Simulation summary

monoclinic BiSn5Se6 [C2/m] was studied in PBEsol, where its unit cell volume (24 atoms) equals 636.3 Å³ and its volume per atom equals 26.51 Å³.
Within r2SCAN, tetragonal Ni2EuB2C [I4/mmm] is found to have a unit cell volume (12 atoms) of 133.6 Å³.
monoclinic Cd(OH)2·3H2O [C2] was studied in r2SCAN+rVV10, where its unit cell volume equals 228.8 Å³ and its number of formula units Z equals 2.
Within r2SCAN, Co12Pt17 [I-43m] is found to have a volume of the conventional unit cell (58 atoms) of 796.3 Å³.
Within r2SCAN, orthorhombic SnAuCa2 [Amm2] is found to have a conventional cell volume of 216.6 Å³, a number of atoms in the cell of 8 and a volume per atom of 27.08 Å³.
monoclinic LiK2BO3 [C2] was studied in r2SCAN, where its unit cell volume (28 atoms) equals 387.5 Å³.
Within HSE06, monoclinic FeCrV2 [C2] is found to have a conventional cell volume (8 atoms) of 93.29 Å³.
Within LDA, hexagonal Ge3Si [P-6m2] is found to have a volume of the unit cell (8 atoms) of 174.3 Å³.
hexagonal ZnAu [P6_3/mmc] was studied in r2SCAN, where its conventional cell volume (4 atoms) equals 73.44 Å³ and its volume per atom equals 18.36 Å³.
trigonal Re2SSe2Te [P3m1] was studied in PBE+D3(BJ), where its conventional cell volume equals 119.1 Å³ and its number of formula units Z equals 1.
Ta2PdSe2S4 [C2/m] was studied in r2SCAN+rVV10, where its unit-cell volume (18 atoms) equals 366.7 Å³.
monoclinic VCaO2 [C2/m] was studied in PET-OMat-S (machine-learned potential) (remark: doubtful), where its unit cell volume (Z = 2) equals 97.37 Å³.
Within LDA, Cu3Au-type PbPd3 is found to have a cell volume V of 64.03 Å³ and a number of atoms in the cell of 4.
WSiC2 [P3m1] was studied in PBEsol, where its unit cell volume equals 91.83 Å³ and its number of formula units Z equals 2.
Within PET-OMAD-S (machine-learned potential), tetragonal Rb2GeBr2I2 [I4/mmm] is found to have a unit cell volume (Z = 2) of 535.6 Å³ and a volume per atom of 38.26 Å³.
rhombohedral SnCo4Ti2Si [R-3m] was studied in PBE, where its cell volume (hexagonal axes) equals 312.2 Å³ and its number of formula units Z equals 3.
trigonal Al6Cu2CoRh [P3m1] was studied in PBEsol, where its conventional cell volume equals 143.8 Å³ and its number of atoms in the cell equals 10.
Within PBE, hexagonal Ni2Y3LaSi6 [P6/mmm] is found to have a cell volume V (12 atoms) of 229.9 Å³.
Within r2SCAN, tetragonal RhNi3La2Ge4 [P-4m2] is found to have a unit cell volume (10 atoms) of 174.1 Å³ and a volume per atom of 17.41 Å³.
Within PBE, Y2ScTiO6 [I4/m] is found to have a unit cell volume of 240.7 Å³ and a number of atoms in the cell of 20.
cubic Pd3V [Pm-3m] was studied in PBEsol, where its volume of the unit cell (4 atoms) equals 56.49 Å³.
monoclinic Tl2LaAcSeS3 [Pm] was studied in HSE06, where its unit cell volume equals 250.5 Å³, its number of formula units Z equals 1 and its volume per atom equals 31.32 Å³.
Within HSE06, tetragonal Ga2ZnSiAs4 [I-42m] is found to have a unit-cell volume of 356.9 Å³, a number of formula units Z of 2 and a volume per atom of 22.30 Å³.
monoclinic Ta5W3 [P2/m] was studied in PBE, where its unit cell volume (8 atoms) equals 139.0 Å³.